r²SCAN gives CaLa2Pt4Ga3 [P-4m2] a CIE L* of 72, a CIELAB a* of -2, a colour coordinate b* of 4 and a CIELAB chroma C* of 4.

r²SCAN predicts that AuC2PSc4 [P-6m2] has a CIE L* of 78, a CIELAB a* of -5, a colour coordinate b* of 0.00 and a CIELAB chroma C* of 5.

r²SCAN gives Rh2HfSn [I4/mmm] a CIE L* of 78, a CIELAB a* of -3, a colour coordinate b* of -1 and a CIELAB chroma C* of 3.

r²SCAN gives NiRh3Zn4 [P4/mmm] a CIE L* of 78, a CIELAB a* of 1, a colour coordinate b* of 1 and a CIELAB chroma C* of 2.